Simulation summary

Sr2Ni4ZnSb3 [P-4m2, no. 115] was studied in DFT (r2SCAN), where its interband ε2 (0.5 eV) equals 36, its interband ε2 (0.75 eV) equals 27, its interband ε2 (1 eV) equals 23, its interband ε2 (1.25 eV) equals 18, its interband ε2 (1.5 eV) equals 16 and its interband ε2 (2 eV) equals 12. Within r2SCAN+D3(BJ), Hf2PtSe3Te3 [Cm, no. 8] (ε_[100] = +1.6%, uniaxial) is found to have a calculated smallest direct gap of 0.647 eV.